DFT results

Calculations on RhSbS [P213] with r2SCAN yield an electron Frohlich coupling of 0.410, an electron polaron binding of 12 meV, an electron polaron mass of 2.2 m_e, a hole Frohlich coupling of 0.183, a hole polaron binding of 5.2 meV and a hole polaron mass of 0.44 m_e.
Calculations on monoclinic Na4MgSi2Se6 [C2] with r2SCAN yield an electron Frohlich coupling of 2.40, an electron polaron binding of 70 meV, an electron polaron mass of 1.5 m_e, a hole Frohlich coupling of 3.38 and a hole polaron binding of 99 meV.